Simulation summary

DFT (r2SCAN) predicts that YAg2Zn2V3O12 in No. 142 has a unit cell volume of 1926 Å³ and a number of formula units Z of 8.

DFT (PBE) gives zinc germanium nitride in No. 156 a unit cell volume (Z = 1) of 47.94 Å³.

DFT (r2SCAN) predicts that Ca2PdZrO6 in No. 11 has a conventional cell volume (Z = 2) of 243.4 Å³.

r2SCAN+U gives Cs2CeCu3F12 in No. 166 a unit-cell volume (hexagonal axes) of 927.2 Å³ and a number of formula units Z of 3.